DFT results

According to r²SCAN with HSE06 band edges, a Sn substitutional on Bi in orthorhombic Bi2O6Se in Ccce, #68 (remark: further charges may be stable) has a zero-phonon energy for hole capture at a centre of charge -1 of 2.20 eV, a relaxation energy for hole capture in charge state -1 of 1.14 eV, an average vibrational quantum for hole capture by a center of charge -1 of 46 meV, a lower bound on the HR factor for hole capture at charge -1 of 25.0, a classical activation barrier to radiationless hole capture at a centre of charge -1 of 0.25 eV and an emission peak energy for radiative hole capture in charge state -1 of 1.06 eV.

At the r²SCAN with HSE06 band edges level, a Cl substitutional on O in orthorhombic Li2OHI in Pnma, #62 shows a zero-phonon transition energy for electron capture by the q = 0 defect of 2.75 eV and a lattice relaxation energy for electron capture by the 0 charge state of 2.12 eV.

According to HSE06 hybrid DFT, a Fe interstitial defect in 2H-WS2 in P63/mmc, #194 has a zero-phonon energy for hole capture at a centre of charge 0 of 1.42 eV, a relaxation energy for hole capture in charge state 0 of 0.18 eV, an average vibrational quantum for hole capture by a center of charge 0 of 35 meV, a lower bound on the HR factor for hole capture at charge 0 of 5.0, a classical activation barrier to radiationless hole capture at a centre of charge 0 of 2.20 eV and an emission peak energy for radiative hole capture in charge state 0 of 1.25 eV.

According to r²SCAN+rVV10 with HSE06 band edges, Se on the Sn site in monoclinic SnMg4Se6 in Cc, #9 has a zero-phonon transition energy for electron capture by the q = +2 defect of 1.44 eV, a lattice relaxation energy for electron capture by the +2 charge state of 0.58 eV, an average phonon energy for electron capture in charge state +2 of 17 meV, a classical barrier height E_b for radiationless electron capture at defect charge +2 of 0.32 eV, a PL peak position for radiative electron capture by the +2 charge state of 0.86 eV and an emission FWHM at 300 K for electron capture in charge state +2 of 0.42 eV.

At the r²SCAN with HSE06 band edges level, a native N interstitial in monoclinic TaMg2N3 in C2/m, #12 shows a zero-phonon energy for hole capture at a centre of charge -1 of 1.19 eV and a classical activation barrier to radiationless hole capture at a centre of charge -1 of 0.03 eV.

According to r²SCAN with HSE06 band edges, a native U interstitial in delta-UO3 (remark: further charges may be stable; The perfect crystal gains by a distortion that a defect or a carrier set off in another calculation, so it is probably unstable at 0 K, and these numbers are for the undistorted form) has a zero-phonon transition energy for electron capture by the q = +6 defect of 1.69 eV, a lattice relaxation energy for electron capture by the +6 charge state of 0.08 eV, an average phonon energy for electron capture in charge state +6 of 65 meV, a PL peak position for radiative electron capture by the +6 charge state of 1.61 eV and an emission FWHM at 300 K for electron capture in charge state +6 of 0.19 eV.

At the HSE06 hybrid DFT level, Tb on Cu's site in stannite Cu2ZnSiTe4 in I-42m (remark: further charges may be stable) shows a zero-phonon transition energy for electron capture by the q = +1 defect of 0.60 eV, a lattice relaxation energy for electron capture by the +1 charge state of 0.37 eV, an average phonon energy for electron capture in charge state +1 of 16 meV, a S (Huang–Rhys, lower bound) for e⁻ capture at q = +1 of 24.0 and a classical barrier height E_b for radiationless electron capture at defect charge +1 of 0.04 eV.

At the HSE06 hybrid DFT level, K on In's site in bixbyite In2O3 in Ia-3 (site 8a at 0 0 0) shows a zero-phonon transition energy for electron capture by the q = -1 defect of 1.43 eV, a lattice relaxation energy for electron capture by the -1 charge state of 1.14 eV, an average phonon energy for electron capture in charge state -1 of 47 meV, a S (Huang–Rhys, lower bound) for e⁻ capture at q = -1 of 24.1 and a classical barrier height E_b for radiationless electron capture at defect charge -1 of 0.02 eV.

At the r²SCAN with HSE06 band edges level, a K substitutional on Ba in trigonal MgSr2BaSi2O8 in P-3m1, #164 (remark: further charges may be stable) shows a zero-phonon transition energy for electron capture by the q = 0 defect of 5.34 eV, a lattice relaxation energy for electron capture by the 0 charge state of 1.53 eV, an average phonon energy for electron capture in charge state 0 of 66 meV, a S (Huang–Rhys, lower bound) for e⁻ capture at q = 0 of 23.0, a classical barrier height E_b for radiationless electron capture at defect charge 0 of 2.37 eV and a PL peak position for radiative electron capture by the 0 charge state of 3.81 eV.

At the r²SCAN with HSE06 band edges level, Nb on Hf's site in Mg2HfO4 in C2/m shows a zero-phonon energy for hole capture at a centre of charge 0 of 3.54 eV, a relaxation energy for hole capture in charge state 0 of 1.26 eV, an average vibrational quantum for hole capture by a center of charge 0 of 70 meV, a lower bound on the HR factor for hole capture at charge 0 of 17.8 and an emission peak energy for radiative hole capture in charge state 0 of 2.28 eV.

According to r²SCAN+rVV10 with HSE06 band edges, a Mn substitutional on Pt in 1T-PtS2 has a zero-phonon energy for hole capture at a centre of charge -1 of 0.90 eV, a relaxation energy for hole capture in charge state -1 of 0.14 eV, an average vibrational quantum for hole capture by a center of charge -1 of 32 meV and an emission peak energy for radiative hole capture in charge state -1 of 0.77 eV.

At the r²SCAN with HSE06 band edges level, a native N interstitial in orthorhombic Ti3O3N2 in Cmcm, #63 (remark: further charges may be stable) shows a zero-phonon energy for hole capture at a centre of charge -1 of 1.46 eV, a relaxation energy for hole capture in charge state -1 of 0.75 eV, an average vibrational quantum for hole capture by a center of charge -1 of 67 meV, a lower bound on the HR factor for hole capture at charge -1 of 11.1, a classical activation barrier to radiationless hole capture at a centre of charge -1 of 0.17 eV and an emission peak energy for radiative hole capture in charge state -1 of 0.71 eV.

At the r²SCAN with HSE06 band edges level, a Ce substitutional on Ca in monoclinic Zr3Ca2O8 in C2/m, #12 (remark: further charges may be stable) shows a zero-phonon energy for hole capture at a centre of charge +1 of 2.81 eV, a relaxation energy for hole capture in charge state +1 of 0.98 eV, an average vibrational quantum for hole capture by a center of charge +1 of 64 meV, a lower bound on the HR factor for hole capture at charge +1 of 15.3, a classical activation barrier to radiationless hole capture at a centre of charge +1 of 0.86 eV and an emission peak energy for radiative hole capture in charge state +1 of 1.83 eV.

At the r²SCAN with HSE06 band edges level, a Li substitutional on Sr in trigonal Ca2SrO3 in P-3m1, #164 (remark: further charges may be stable) shows a zero-phonon transition energy for electron capture by the q = 0 defect of 4.07 eV, a lattice relaxation energy for electron capture by the 0 charge state of 0.95 eV, an average phonon energy for electron capture in charge state 0 of 47 meV, a S (Huang–Rhys, lower bound) for e⁻ capture at q = 0 of 20.2, a classical barrier height E_b for radiationless electron capture at defect charge 0 of 2.57 eV and a PL peak position for radiative electron capture by the 0 charge state of 3.12 eV.

At the r²SCAN with HSE06 band edges level, an O vacancy defect in triclinic ZrHf7O16 in P-1, #2 (crystallographic site 2i, (x, y, z) = (0.24, 0.95, 0.36)) (remark: further charges may be stable) shows a zero-phonon energy for hole capture at a centre of charge +1 of 3.43 eV, a relaxation energy for hole capture in charge state +1 of 1.09 eV, an average vibrational quantum for hole capture by a center of charge +1 of 52 meV, a lower bound on the HR factor for hole capture at charge +1 of 21.0 and an emission peak energy for radiative hole capture in charge state +1 of 2.34 eV.

According to r²SCAN with HSE06 band edges, a Cl substitutional on O in orthorhombic PdNa2O2 in Immm, #71 (remark: further charges may be stable) has a zero-phonon energy for hole capture at a centre of charge 0 of 1.82 eV, a relaxation energy for hole capture in charge state 0 of 0.48 eV, an average vibrational quantum for hole capture by a center of charge 0 of 58 meV, a lower bound on the HR factor for hole capture at charge 0 of 8.3, a classical activation barrier to radiationless hole capture at a centre of charge 0 of 0.92 eV and an emission peak energy for radiative hole capture in charge state 0 of 1.34 eV.

According to r²SCAN with HSE06 band edges, Cl on O's site in GeSiO4 in P3121 (site 6c at 0.13 0.72 0.79) has a zero-phonon energy for hole capture at a centre of charge 0 of 4.64 eV, a relaxation energy for hole capture in charge state 0 of 1.96 eV, an average vibrational quantum for hole capture by a center of charge 0 of 61 meV, a classical activation barrier to radiationless hole capture at a centre of charge 0 of 0.91 eV, an emission peak energy for radiative hole capture in charge state 0 of 2.68 eV and a full width at half maximum of the emission band at 300 K for hole capture at charge 0 of 0.90 eV.

At the r²SCAN with HSE06 band edges level, a N substitutional on O in CaFe2O4-type Y2SrO4 (direct coordinates 0.29 0.25 0.82, Wyckoff symbol 4c) (remark: further charges may be stable) shows a zero-phonon transition energy for electron capture by the q = 0 defect of 3.15 eV.

According to r²SCAN+rVV10 with HSE06 band edges, a native Cd interstitial in orthorhombic ZnCdSe2 in Pmn21, #31 (remark: further charges may be stable) has a zero-phonon energy for hole capture at a centre of charge +1 of 1.34 eV, a relaxation energy for hole capture in charge state +1 of 0.39 eV, an average vibrational quantum for hole capture by a center of charge +1 of 19 meV, a lower bound on the HR factor for hole capture at charge +1 of 20.3, a classical activation barrier to radiationless hole capture at a centre of charge +1 of 0.58 eV and an emission peak energy for radiative hole capture in charge state +1 of 0.95 eV.

At the r²SCAN with HSE06 band edges level, Ga on the Ge site in monoclinic Ga2BaGe2O8 in P21/c, #14 (Wyck. 4e, frac. coords [0.06, 0.08, 0.74]) (remark: further charges may be stable) shows a zero-phonon transition energy for electron capture by the q = 0 defect of 3.20 eV, a lattice relaxation energy for electron capture by the 0 charge state of 1.22 eV, an average phonon energy for electron capture in charge state 0 of 52 meV, a S (Huang–Rhys, lower bound) for e⁻ capture at q = 0 of 23.6, a classical barrier height E_b for radiationless electron capture at defect charge 0 of 0.81 eV and a PL peak position for radiative electron capture by the 0 charge state of 1.98 eV.

At the r²SCAN with HSE06 band edges level, a Li substitutional on Sr in hexagonal Sr3SbBO3 in P63/mmc, #194 (4f position, fractional coordinates 1/3, 2/3, 0.61) (remark: further charges may be stable) shows a zero-phonon transition energy for electron capture by the q = 0 defect of 1.90 eV, a lattice relaxation energy for electron capture by the 0 charge state of 0.42 eV, an average phonon energy for electron capture in charge state 0 of 36 meV, a S (Huang–Rhys, lower bound) for e⁻ capture at q = 0 of 11.8, a classical barrier height E_b for radiationless electron capture at defect charge 0 of 1.28 eV and a PL peak position for radiative electron capture by the 0 charge state of 1.48 eV.

According to r²SCAN+rVV10 with HSE06 band edges, a Ga vacancy defect in orthorhombic GaYS3 in Ama2, #40 (remark: further charges may be stable) has a zero-phonon transition energy for electron capture by the q = 0 defect of 1.58 eV, a lattice relaxation energy for electron capture by the 0 charge state of 0.78 eV, an average phonon energy for electron capture in charge state 0 of 29 meV, a S (Huang–Rhys, lower bound) for e⁻ capture at q = 0 of 27.1, a classical barrier height E_b for radiationless electron capture at defect charge 0 of 0.20 eV and a PL peak position for radiative electron capture by the 0 charge state of 0.80 eV.

At the r²SCAN with HSE06 band edges level, Sb on Sn's site in BaSnSi3O9 in P-6c2 shows a zero-phonon energy for hole capture at a centre of charge -1 of 4.21 eV, a relaxation energy for hole capture in charge state -1 of 1.46 eV, an average vibrational quantum for hole capture by a center of charge -1 of 73 meV, a lower bound on the HR factor for hole capture at charge -1 of 20.0, a classical activation barrier to radiationless hole capture at a centre of charge -1 of 1.29 eV and an emission peak energy for radiative hole capture in charge state -1 of 2.75 eV.

At the HSE06 hybrid DFT level, a Ti interstitial defect in monoclinic ZrO2 shows a zero-phonon transition energy for electron capture by the q = +4 defect of 2.83 eV, a lattice relaxation energy for electron capture by the +4 charge state of 1.20 eV, an average phonon energy for electron capture in charge state +4 of 72 meV, a S (Huang–Rhys, lower bound) for e⁻ capture at q = +4 of 16.7, a classical barrier height E_b for radiationless electron capture at defect charge +4 of 0.55 eV and a PL peak position for radiative electron capture by the +4 charge state of 1.63 eV.

According to r²SCAN+rVV10 with HSE06 band edges, Sb on the Ga site in cubic AlGa3Sb4 in P-43m, #215 (remark: further charges may be stable) has a zero-phonon transition energy for electron capture by the q = +2 defect of 0.74 eV, a lattice relaxation energy for electron capture by the +2 charge state of 0.09 eV, an average phonon energy for electron capture in charge state +2 of 21 meV, a S (Huang–Rhys, lower bound) for e⁻ capture at q = +2 of 4.3, a classical barrier height E_b for radiationless electron capture at defect charge +2 of 1.20 eV and a PL peak position for radiative electron capture by the +2 charge state of 0.65 eV.

According to r²SCAN with HSE06 band edges, Sb vacancy in Ba2NdSbO6 in R-3 (remark: further charges may be stable) has a zero-phonon transition energy for electron capture by the q = -1 defect of 3.07 eV and a lattice relaxation energy for electron capture by the -1 charge state of 2.97 eV.

According to r²SCAN+rVV10 with HSE06 band edges, a Li substitutional on Zn in triclinic In2ZnSe2S2 in P1, #1 (remark: further charges may be stable) has a zero-phonon transition energy for electron capture by the q = 0 defect of 1.77 eV, a lattice relaxation energy for electron capture by the 0 charge state of 0.41 eV, an average phonon energy for electron capture in charge state 0 of 24 meV, a S (Huang–Rhys, lower bound) for e⁻ capture at q = 0 of 17.5, a classical barrier height E_b for radiationless electron capture at defect charge 0 of 1.11 eV and a PL peak position for radiative electron capture by the 0 charge state of 1.36 eV.

According to r²SCAN with HSE06 band edges, a B substitutional on Ga in beta-Ga2O3 (crystallographic site 4i, (x, y, z) = (0.09, 0, 0.29)) has a zero-phonon transition energy for electron capture by the q = +1 defect of 3.07 eV, a lattice relaxation energy for electron capture by the +1 charge state of 1.30 eV, an average phonon energy for electron capture in charge state +1 of 69 meV, a S (Huang–Rhys, lower bound) for e⁻ capture at q = +1 of 18.8, a classical barrier height E_b for radiationless electron capture at defect charge +1 of 0.61 eV and a PL peak position for radiative electron capture by the +1 charge state of 1.77 eV.

At the r²SCAN with HSE06 band edges level, Ce on Zr's site in HfZrO4 in P21 shows a zero-phonon energy for hole capture at a centre of charge -1 of 3.66 eV, a relaxation energy for hole capture in charge state -1 of 0.86 eV, an average vibrational quantum for hole capture by a center of charge -1 of 72 meV, a lower bound on the HR factor for hole capture at charge -1 of 12.0, a classical activation barrier to radiationless hole capture at a centre of charge -1 of 2.27 eV and an emission peak energy for radiative hole capture in charge state -1 of 2.80 eV.

At the r²SCAN with HSE06 band edges level, an O vacancy defect in spinel In2ZnO4 (remark: further charges may be stable) shows a zero-phonon energy for hole capture at a centre of charge +1 of 2.23 eV, a relaxation energy for hole capture in charge state +1 of 0.73 eV, an average vibrational quantum for hole capture by a center of charge +1 of 43 meV, a lower bound on the HR factor for hole capture at charge +1 of 16.8, a classical activation barrier to radiationless hole capture at a centre of charge +1 of 0.78 eV and an emission peak energy for radiative hole capture in charge state +1 of 1.50 eV.

At the r²SCAN+rVV10 with HSE06 band edges level, Cd on the Er site in orthorhombic CdErCsTe3 in Cmcm, #63 (remark: further charges may be stable) shows a zero-phonon transition energy for electron capture by the q = 0 defect of 1.80 eV, a lattice relaxation energy for electron capture by the 0 charge state of 0.67 eV, an average phonon energy for electron capture in charge state 0 of 11 meV, a S (Huang–Rhys, lower bound) for e⁻ capture at q = 0 of 59.5, a classical barrier height E_b for radiationless electron capture at defect charge 0 of 0.47 eV and a PL peak position for radiative electron capture by the 0 charge state of 1.12 eV.

According to r²SCAN+rVV10 with HSE06 band edges, As on Se's site in K4GeSe4 in P-43n (site 24i at 0.1 0.35 0.61) has a zero-phonon energy for hole capture at a centre of charge -1 of 1.95 eV, a relaxation energy for hole capture in charge state -1 of 0.47 eV, an average vibrational quantum for hole capture by a center of charge -1 of 24 meV, a lower bound on the HR factor for hole capture at charge -1 of 20.0, a classical activation barrier to radiationless hole capture at a centre of charge -1 of 1.15 eV and an emission peak energy for radiative hole capture in charge state -1 of 1.48 eV.